Task: estimate the DFT-PBE result for Ti4CrC5 (C2/m).
Answer: cell volume 196.4 Å³ and number of formula units Z 2

Q: What does vdW-DF-cx give for Sc3As2Se (P-3m1)?
A: The cell volume is 120.8 Å³ and the number of formula units Z is 1.

Q: What does DFT-r2SCAN give for Cs3Ga4Al5 (I-4m2)?
A: The cell volume V is 644.4 Å³ and the number of formula units Z is 2.

Q: What does r²SCAN+U give for MnV2O7 (C2)?
A: The unit cell volume (20 atoms) is 248.8 Å³.

Task: estimate the PET-OMat-S (machine-learned potential) result for Ag2P2Te5S (C2) (remark: doubtful: it relaxed to a cell whose proportions differ from the given one's by over 8%).
Answer: unit cell volume 579.2 Å³ and number of formula units Z 2

Q: What does MACE-MPA-0+D3(BJ) (machine-learned potential) give for LaGaAl2O6 (R3)?
A: The cell volume V (hexagonal axes, Z = 3) is 314.7 Å³.

Task: estimate the PET-OMat-S (machine-learned potential) result for YZn2Ga (Cmcm).
Answer: unit cell volume (16 atoms) 297.9 Å³

Q: What does DFT-PBE give for δ1-MoN?
A: The unit-cell volume (Z = 1) is 20.36 Å³ and the volume per atom is 10.18 Å³.

Task: estimate the DFT-r2SCAN result for Ca2GeS4 (Pnma).
Answer: cell volume (28 atoms) 711.5 Å³

Q: What does PET-OMat-S (machine-learned potential) give for AgRh3NiPt4 (Fmm2)?
A: The unit cell volume (Z = 4) is 534.1 Å³.

Q: What does PBE+D3(BJ) give for Sb2Te3 (R-3m)?
A: The conventional cell volume (hexagonal axes, Z = 3) is 471.7 Å³ and the volume per atom is 31.44 Å³.

Task: estimate the vdW-DF2 result for Hf3Si (Pmmn).
Answer: volume of the conventional unit cell (8 atoms) 164.9 Å³

Task: estimate the DFT-r2SCAN result for La2Co3NiSi4 (P-4m2).
Answer: unit cell volume 162.6 Å³ and number of atoms in the cell 10

Task: estimate the DFT-r2SCAN result for B3AlN2As2 (Pm).
Answer: unit cell volume (Z = 1) 87.94 Å³

Task: estimate the DFT-r2SCAN result for K6ZnF12 (R-3).
Answer: conventional cell volume (hexagonal axes) 1041 Å³ and number of formula units Z 3

Q: What does DFT-r2SCAN give for Ra2SiO4 (Pnma)?
A: The conventional cell volume is 480.8 Å³ and the number of formula units Z is 4.